Computed values

PBEsol run on HfOs (Pm-3m) finished: resistivity of a square wire of width 8 nm at 300 K, including spin-orbit coupling = 30.8 μΩ-cm